{"formula": "B3 Ca5 F1 O9", "sg": "#8", "xc": "r²SCAN", "electron m* at 7° relative to the c axis [m_e]": 0.49, "electron m* (∥ b) [m_e]": 0.70, "m_e* at 7° from the (100) plane normal [m_e]": 0.71}
{"formula": "Na2CoH2F8", "sg": "C2/m", "xc": "r2SCAN+U", "Co atomic magnetic moment μ(Co) [Bohr magnetons]": 0.85}